C6H6BClO2 (space group P21/c)
functional: r2SCAN+rVV10
m_e* along c: 1.6 m₀
m_e* along b: 6.6 m₀
electron effective mass perpendicular to the bc plane: 28 m₀

AgCuCdCl4 (space group Imma)
functional: r2SCAN
m_e* along b: 0.31 m₀
effective mass of electrons along the crystallographic a axis: 0.35 m₀
m_e* along c: 0.36 m₀

KS3 (space group P21/c)
functional: r2SCAN+rVV10
m_e* along b: 1.1 m₀
conduction-band effective mass 11° off the bc-plane normal: 2.0 m₀
electron effective mass along a direction 11° from [001]: 2.2 m₀

CuZn2IrO6 (space group P21/c)
functional: r2SCAN
conduction-band effective mass 14° off the bc-plane normal: 2.1 m₀
electron effective mass along a direction 14° from [001]: 5.9 m₀
m_e* along b: 6.8 m₀

CuHgSBr (space group Pmma)
functional: r2SCAN+rVV10
effective mass of electrons along the crystallographic a axis: 0.24 m₀
m_e* along c: 0.32 m₀
m_e* along b: 0.47 m₀

Sr3In(BO3)3 (space group R-3)
functional: r2SCAN
m_e* (∥ ab): 0.66 m₀
m_e* along c: 0.55 m₀

CsSrGaSe3 (space group Cmcm)
functional: r2SCAN+rVV10
effective mass of electrons along the crystallographic a axis: 0.19 m₀
m_e* along c: 0.46 m₀
m_e* along b: 0.86 m₀

Rb(O2)4F6 (space group P-1)
functional: r2SCAN+rVV10
effective electron mass along a direction 3° from [010]: 2.0 m₀
electron effective mass along a direction 19° from [001]: 17 m₀
conduction-band effective mass 18° off the bc-plane normal: 46 m₀